Simulation summary

When ordered Sc1.5Ga0.5N (space group P6_3/mmc, #194) is calculated with r²SCAN, the {0001} Wulff area fraction is 6.7 %.

We ran r²SCAN+rVV10 on RbCu2In9 (space group P6/mmm) and found that its {0001} Wulff area fraction is 10.3 %.